First-principles data

We ran r²SCAN on the (110) face of TiSn₂O₄ in P4₂/mbc (Sn termination above O) and found that its tensile surface stress averaged over directions is 0.1 N/m.